We ran r2SCAN meta-GGA on Chevrel-phase Mo₃S₄ and found that its average Bader charge of Mo is 1.08 e and its average Bader charge of S is -0.81 e.
We ran r2SCAN meta-GGA on Y₂IrGa (space group P2₁/m) and found that its average Bader charge of Y is 1.61 e, its average Bader charge of Ir is -2.30 e and its average Bader charge of Ga is -0.92 e.